Computed values

Q: What does r2SCAN give for SrGaAlS4 in P4/nbm?
A: The C_v(50 K) is 39.9 J/(mol K), the C_v(100 K) is 87.5 J/(mol K), the C_v(200 K) is 135.8 J/(mol K), the C_v(298 K) is 154.0 J/(mol K), the C_v(600 K) is 168.7 J/(mol K) and the C_v(1000 K) is 172.2 J/(mol K).

Task: estimate the r2SCAN result for Mn3Pd12Sn in P4/mmm.
Answer: ΔE_hull 10 meV per atom, energy of cohesion 4.27 eV per atom, total DOS at the Fermi energy 0.76 per eV per atom, unenhanced Sommerfeld coefficient γ 28.6 mJ/(mol K²), mass density 10.69 g/cc and SOC-corrected formation energy -0.385 eV per atom

Q: What does r2SCAN give for F6 Pd1 Zn1 in R-3, #148?
A: The vibrational entropy at 50 K is 12.8 J/(mol K), the vibrational entropy at 100 K is 48.8 J/(mol K), the vibrational entropy at 200 K is 123.2 J/(mol K), the vibrational entropy at 298 K is 183.2 J/(mol K), the vibrational entropy at 600 K is 308.0 J/(mol K) and the vibrational entropy at 1000 K is 406.4 J/(mol K).

Task: estimate the r2SCAN result for Pd1 Pt4 Ru1 in P4/mmm, #123.
Answer: ΔE_hull 7 meV per atom, energy of cohesion 5.54 eV per atom, total DOS at the Fermi energy 1.27 per eV per atom, unenhanced Sommerfeld coefficient γ 17.94 mJ/(mol K²), mass density 18.35 g/cc and SOC-corrected formation energy -0.023 eV per atom

Task: estimate the r2SCAN result for Y2Au4Ga5 in Fmmm.
Answer: ΔE_hull 95 meV per atom, energy of cohesion 3.81 eV per atom, total DOS at the Fermi energy 0.30 per eV per atom, unenhanced Sommerfeld coefficient γ 7.9 mJ/(mol K²), mass density 10.11 g/cc and SOC-corrected formation energy -0.543 eV per atom

Q: What does r2SCAN give for Cu1 Ru1 Y4 in C2/c, #15?
A: The ΔE_hull is 51 meV per atom, the energy of cohesion is 4.67 eV per atom, the total DOS at the Fermi energy is 0.84 per eV per atom, the unenhanced Sommerfeld coefficient γ is 11.94 mJ/(mol K²) and the mass density is 5.66 g/cc.

Q: What does r2SCAN give for Ba2LaIrO6 in R-3?
A: The ΔE_hull is 0.0 meV per atom, the energy of cohesion is 5.75 eV per atom, the total DOS at the Fermi energy is 0.28 per eV per atom, the unenhanced Sommerfeld coefficient γ is 6.6 mJ/(mol K²), the mass density is 7.41 g/cc and the SOC-corrected formation energy is -2.550 eV per atom.

Q: What does r2SCAN+rVV10, harmonic give for Li2Ta4O11 in R-3c?
A: The ω_upper/ω_lower of the lowest phonon gap (r2SCAN, 1 if none) is 1.03, the zero-point vibrational energy (ZPVE) from the r2SCAN meta-GGA is 69.5 meV per atom and the r2SCAN phonon entropy S_ph(298 K) is 326 J/(mol K).